Crystal	Symmetry	Theory	Remark	Result
Fe50Ni25P25 glass	-	r2SCAN meta-GGA	a learned potential made the glass	density 7.24 g/cm³
cubic pyrochlore Y2Ge2O7(1 1 1) surface	-	DFT (PBEsol)	may be polar	surface energy 1.6 J/m²
lanthanum lutetium oxide LaLuO2	R-3m	r2SCAN meta-GGA	-	resistivity times mean free path along worst axis 123 ×10⁻¹⁶ Ω m²
In2GaP2As	Cm	r2SCAN meta-GGA	-	lattice constant a 17.96 Å; lattice constant b 4.112 Å; lattice constant c 8.241 Å